Cs<sub>2</sub>SbBr<sub>5</sub> (I4mm) by r2SCANh -> unit cell volume 661.9 Å³, number of atoms in the cell 16
In<sub>2</sub>GeSTe<sub>2</sub> (P3m1) by HSE06 -> unit cell volume (6 atoms) 165.2 Å³
TaIr4Al5 (P4/mmm) by PBEsol -> unit cell volume 139.5 Å³, number of atoms in the cell 10, volume per atom 13.95 Å³
Nb2WCN2 (P-6m2, #187) by r2SCAN -> unit cell volume (6 atoms) 64.97 Å³, volume per atom 10.83 Å³
AlN by r2SCAN -> unit cell volume 41.61 Å³, number of atoms in the cell 4
V<sub>3</sub>AsN (Cmcm) by PBEsol -> unit cell volume (20 atoms) 231.4 Å³, volume per atom 11.57 Å³
Sc<sub>2</sub>BiSe (C2/m) by optPBE-vdW -> unit cell volume (Z = 2) 191.8 Å³, volume per atom 23.98 Å³
Zr<sub>2</sub>S<sub>3</sub>Se (P3m1) by r2SCAN+rVV10 -> unit cell volume 141.1 Å³, number of formula units Z 1